First-principles data

Q: What does r²SCAN give for Ca2Al2O5 (Ima2)?
A: The rms displacement at 298 K (O, a) is 0.075 Å, the rms displacement at 298 K (O, b) is 0.074 Å and the rms displacement at 298 K (O, c) is 0.079 Å.